First-principles data

crystal & symmetry & functional & result \\
\hline
rhombohedral SnGeSTe & R3m, No. 160 & DFT-PBEsol & volume of the unit cell (hexagonal axes) 298.8 Å³; number of formula units Z 3 \\
cubic Au$_4$ZnCdO$_8$ & F$\bar{4}$3m, No. 216 & SevenNet-l3i5 (machine-learned potential) & volume of the unit cell 794.3 Å³; number of formula units Z 4 \\
orthorhombic NiPtSi$_2$ & Pmn2$_1$, No. 31 & DFT-HSE06 & volume of the unit cell 107.7 Å³; number of formula units Z 2 \\
trigonal InAlNAs & P3m1, No. 156 & DFT-PBEsol & volume of the unit cell (12 atoms) 223.7 Å³ \\
trigonal Mg$_3$Au$_2$ & P$\bar{3}$m1, No. 164 & DFT-r2SCAN & volume of the unit cell 99.75 Å³; number of formula units Z 1 \\
monoclinic Co$_4$Ag$_4$Cu$_3$Ru & Cm, No. 8 & MACE-MPA-0 (machine-learned potential) & volume of the unit cell 337.9 Å³; number of atoms in the cell 24 \\
rhombohedral YZrN$_2$ & R$\bar{3}$m, No. 166 & DFT-r2SCAN & volume of the unit cell (hexagonal axes, Z = 3) 157.9 Å³; volume per atom 13.16 Å³ \\
orthorhombic CoAsO$_4$ & Imma, No. 74 & DFT-PBEsol & volume of the unit cell 251.7 Å³; number of formula units Z 4 \\
Co3 Ir3 Mo1 Ti1 & P4̄m2 & MACE-MPA-0 (machine-learned potential) & volume of the unit cell (Z = 1) 106.5 Å³ \\
hexagonal NbSe & P$\bar{6}$m2, No. 187 & PET-OMat-S (machine-learned potential) & volume of the unit cell 36.26 Å³; number of formula units Z 1 \\
orthorhombic YIn$_2$N$_3$ & Immm, No. 71 & SevenNet-l3i5 (machine-learned potential) & volume of the unit cell (12 atoms) 163.9 Å³; volume per atom 13.66 Å³ \\
tetragonal CaPt$_2$AlSi & P4/nmm, No. 129 & MS-B86bl & volume of the unit cell 180.4 Å³; number of formula units Z 2; volume per atom 18.04 Å³ \\
cubic HfFeRuSn & F$\bar{4}$3m, No. 216 & DFT-r2SCAN & volume of the unit cell 252.2 Å³; number of formula units Z 4; volume per atom 15.76 Å³ \\
pyrochlore Ca$_2$Ta$_2$O$_7$ & - & PBE0 & volume of the unit cell 1135 Å³; number of formula units Z 8 \\
Y2Ag & Pnma & DFT-r2SCAN & volume of the unit cell (Z = 4) 325.7 Å³ \\
tetragonal Hf$_4$ZnGa$_{11}$ & P4mm, No. 99 & DFT-r2SCAN & volume of the unit cell (Z = 1) 266.1 Å³ \\
Cd2Hg3STe4 & R3m & optPBE-vdW & volume of the unit cell (hexagonal axes) 1048 Å³; number of formula units Z 3 \\
cubic LiMoO$_2$ & Fd$\bar{3}$m, No. 227 & r2SCAN+U+rVV10 & volume of the unit cell 644.5 Å³; number of formula units Z 16 \\
tetragonal Sr$_2$MnRh$_3$Sn$_4$ & P$\bar{4}$m2, No. 115 & DFT-r2SCAN & volume of the unit cell 227.3 Å³; number of atoms in the cell 10 \\
orthorhombic AgTeO$_4$ & Cccm, No. 66 & DFT-r2SCAN & volume of the unit cell (Z = 4) 348.7 Å³; volume per atom 14.53 Å³ \\
orthorhombic TiWPtAl$_5$ & Pmm2, No. 25 & HISS & volume of the unit cell 119.5 Å³; number of atoms in the cell 8 \\
Hf9Cr4P & P63/mmc & DFT-PBE & volume of the unit cell 516.9 Å³; number of atoms in the cell 28; volume per atom 18.46 Å³ \\
orthorhombic AgPdO$_2$ & Pmna, No. 53 & DFT-r2SCAN & volume of the unit cell 107.8 Å³; number of atoms in the cell 8; volume per atom 13.47 Å³ \\
WB & P-6m2 & DFT (LDA) & volume of the unit cell (2 atoms) 22.10 Å³; volume per atom 11.05 Å³ \\